Computed values

Compound, Space group, Theory, Result
La2Ni3PdAs4, "C222, no. 21", r2SCAN, conventional cell volume 357.1 Å³; number of atoms in the cell 20
PbZnS2, "R3m, no. 160", vdW-DF-cx, "unit cell volume (hexagonal axes, Z = 3) 316.0 Å³; volume per atom 26.33 Å³"
Sm3SnC, Pm-3m, r2SCAN, unit cell volume (Z = 1) 126.3 Å³; volume per atom 25.27 Å³
ordered Mg0.25Cd0.25Zn0.5Te, "Pm, no. 6", PBEsol, cell volume (8 atoms) 246.4 Å³; volume per atom 30.80 Å³
CdAs2, I4122, PBEsol, unit cell volume (12 atoms) 295.9 Å³; volume per atom 24.66 Å³
L12 PtNi3, "Pm-3m, no. 221", MS2, unit cell volume (4 atoms) 46.67 Å³; volume per atom 11.67 Å³
FePt3Mg2, P4/mmm, PBEsol, unit-cell volume 89.03 Å³; number of formula units Z 1
CoCuTe4, "P21/c, no. 14", PW91, unit cell volume (Z = 2) 273.2 Å³; volume per atom 22.76 Å³
Ca3LaNP2, "Immm, no. 71", PBEsol, conventional cell volume 326.6 Å³; number of atoms in the cell 14; volume per atom 23.33 Å³
Sc3SeO2, "Immm, no. 71", r2SCAN, volume of the unit cell (Z = 2) 171.2 Å³
Sc2Sb, "P4/nmm, no. 129", r2SCAN+rVV10, unit cell volume (Z = 2) 138.0 Å³; volume per atom 23.00 Å³
SrMgCdH6, "P312, no. 149", r2SCAN, volume of the unit cell (9 atoms) 122.0 Å³
ZrNi6Ge3Si3, "P-6m2, no. 187", PBEsol, volume of the conventional unit cell (Z = 1) 163.9 Å³
Zr4W3N7, "C2/m, no. 12", PET-MAD-S 1.6 (machine-learned potential), unit cell volume 321.7 Å³; number of formula units Z 2
In6N5P, P3m1, PBEsol, volume of the conventional unit cell (12 atoms) 201.3 Å³; volume per atom 16.78 Å³
Li2CaSn, "Fm-3m, no. 225", r2SCAN, unit cell volume (Z = 4) 331.2 Å³; volume per atom 20.70 Å³
ZnCd3S2Se2, "R3m, no. 160", HISS, volume of the conventional unit cell (hexagonal axes) 488.8 Å³; number of formula units Z 3
ordered K2.5Li0.5Sb, "R-3m, no. 166", r2SCAN, "cell volume V (hexagonal axes, 24 atoms) 908.9 Å³"
Sr5CaAg4Li2, C2/m, HSE06, unit cell volume 773.1 Å³; number of formula units Z 2
La2FeC, "Immm, no. 71", r2SCAN+rVV10, unit cell volume (Z = 2) 203.3 Å³
AlAsSSe3, P1, HSE06, unit-cell volume (Z = 1) 165.6 Å³
MgCdTe2, R3m, r2SCAN+rVV10, conventional cell volume (hexagonal axes) 407.8 Å³; number of formula units Z 3
Zn2OS, "Pmmn, no. 59", r2SCAN+rVV10, unit cell volume (8 atoms) 107.5 Å³
Bi2ZnTiO6, I4mm, r2SCAN+U, volume of the unit cell 266.6 Å³; number of formula units Z 2
KSnVTe4, "Pm, no. 6", r2SCAN+rVV10, volume of the unit cell 240.3 Å³; number of formula units Z 1
indium telluride chloride (InTeCl), "C2/m, no. 12", r2SCAN+rVV10, volume of the conventional unit cell 412.3 Å³; number of formula units Z 4
potassium manganese trichloride (KMnCl3), "Pm-3m, no. 221", r2SCAN+U+rVV10, unit cell volume (5 atoms) 124.4 Å³
Sc5BiSb4, "P63/mmc, no. 194", r2SCAN+rVV10, unit-cell volume 510.6 Å³; number of formula units Z 2
Mn2IBrCl2, "R3m, no. 160", r2SCAN+U+rVV10, cell volume V (hexagonal axes) 477.9 Å³; number of formula units Z 3; volume per atom 26.55 Å³
TaWTe4, P-6m2, rev-vdW-DF2, volume of the conventional unit cell (6 atoms) 157.1 Å³; volume per atom 26.18 Å³
Mg6NiRh5, "Immm, no. 71", r2SCAN, cell volume 349.9 Å³; number of atoms in the cell 24
Zn2Cl3Br, "Pmm2, no. 25", PET-OMat-S+D3(BJ) (machine-learned potential), unit cell volume 151.3 Å³; number of formula units Z 1; volume per atom 25.22 Å³